DFT results

RhAlO3 in R-3 / r2SCAN meta-GGA / unit cell volume (hexagonal axes) 288.6 Å³ / number of atoms in the cell 30
SnPb3SeTe3 in P4/mmm / DFT (PBEsol) / unit cell volume 252.9 Å³ / number of formula units Z 1 / volume per atom 31.62 Å³
HfSr2GeO6 in I4/m / PBE0 / cell volume V (Z = 2) 245.2 Å³
Nb5Si in Cmmm / DFT (PBEsol) / cell volume (12 atoms) 201.1 Å³